Simulation summary

According to hybrid DFT (HSE06), TiTaNiGa₅ (space group P4/mmm) (remark: doubtful) has a volume per atom of 15.2 Å3/atom.
At the r²SCAN with HSE06 band edges level, substitutional erbium on the barium site in Ba₄RhSbO₈ (space group Cmmm) (4i site at (0, 0.35, 0), under the growth conditions most favorable for the defect) (remark: further charges may be stable) shows an E_f(q = +1, EF = E_VBM) of 1.55 eV.
At the r²SCAN+D3(BJ) level, ordered BiSI₀.₇₅Cl₀.₂₅ (space group P3m1) shows a calculated band gap of 2.03 eV.
According to hybrid DFT (HSE06), Ge₂Si₁₃C (space group Cm) has a density of electronic states g(E) within roughly 0.4 eV on either side of the Fermi level of 0.018 states/eV per atom.
According to DFT (r2SCAN), BaAg₃Si (space group I4mm) has a 450 nm reflectance of 59 %, a 550 nm reflectance of 54 %, a 633 nm reflectance of 56 % and a 650 nm reflectance of 55 %.
According to r²SCAN+U+rVV10, Ca₃VI₈ (space group R3̄m) has a magnitude of the V spin magnetic moment with spin-orbit coupling of 2.73 Bohr magnetons.
At the r²SCAN+U level, double perovskite Ca₂FeTaO₆ (calculated at 300 K) shows an a-axis phonon thermal conductivity κph of 5.2 W m⁻¹ K⁻¹, a κL,b of 4.7 W m⁻¹ K⁻¹ and a lattice thermal conductivity κl in the c direction of 5.2 W m⁻¹ K⁻¹.
According to r²SCAN with HSE06 band edges, Al on Zn's site in BeZnSi2P4 (space group I-4) (in the growth that favours it most) has a formation energy (EF = Eg/2) of -0.07 eV.
According to DFT (r2SCAN), spinel Y₂MgS₄ (remark: without LO-TO splitting) has a highest-frequency Γ mode without LO–TO splitting of 333 cm⁻¹.
According to r²SCAN+rVV10, BaCa₂BiAs (space group P4mm) has an E_hull of 101 meV atom⁻¹, an E_coh of 3.63 eV atom⁻¹, a calculated density of 4.17 g cm⁻³ and a ΔHf (incl. SOC) of -1.160 eV atom⁻¹.
According to DFT (r2SCAN), Mo₀.₅₅Ta₀.₁₇Co₀.₁₁B₀.₁₇ glass (remark: a learned potential made the glass; this method failed its lab check) has a phononic thermal conductivity kph at 300 K of 0.63 W m⁻¹ K⁻¹.
At the HSE06+BSE level, LaCN₂F (space group P2₁/m) (remark: doubtful) shows a binding energy Eb of the lowest-energy direct exciton of 0.578 eV and a refractive index n at 589 nm with electron-hole interaction of 2.159.